formula; space group; case; theory; remark; phonon-limited basal-plane resistivity at 300 K [μΩ·cm]; e-ph resistivity at 300 K (I ∥ c) [μΩ·cm]; e-ph coupling constant; electron mean free path at 300 K [nm]
BaSrPtSi; R3m; on the lattice of BaSrPtGe; PBEsol; -; 40.43; 955.5; 0.248; 9.953
tetragonal AlRh4TiZn2; P4/mmm; -; r2SCAN; -; 7.029; 5.714; 0.094; 33.66
tetragonal CuO; P42/mmc; -; PBEsol; -; 42.96; 22.32; 0.423; 3.791
Sr2Au; I4/mmm; -; r2SCAN; -; 17.46; 15.85; 0.282; 10.48
rhombohedral GeSc2Te; R-3m; -; r2SCAN; doubtful; 25.22; 26.69; 0.101; 23.69
tetragonal TaZn2; I4/mmm; -; r2SCAN; -; 7.399; 26.33; 0.269; 14.66